Computed values

PBEsol predicts that the barium titanium tantalum oxide Ba4TiTa3O12 [No. 123] has a bulk modulus of 188 GPa.
r2SCAN+rVV10 with HSE06 band edges predicts that a Ba3P4(010) (Fdd2)/MgCl2(0001) (P-3m1) stack has a valence offset (film less substrate) of 5.78 eV and a conduction offset (film less substrate) of -0.15 eV.
optB86b-vdW predicts that Ni4TeS3 [No. 6] has a calculated band gap of 0.00 eV.
PBE0 predicts that cubic perovskite PbZrO3 (remark: without LO-TO splitting) has a top optical phonon of 548 cm⁻¹.